Computed values

Formula & Space group & System & Method & Result \\
\hline
MnFePtNi & Cmmm, No. 65 & at p = 3 GPa & LDA & spin polarisation in the vicinity of the Fermi level -2.52 %; largest on-site spin moment 2.325 Bohr magnetons \\
cubic perovskite barium ruthenium trioxide & Pm-3m, No. 221 & - & r²SCAN & spin polarisation in the vicinity of the Fermi level -52.32 % \\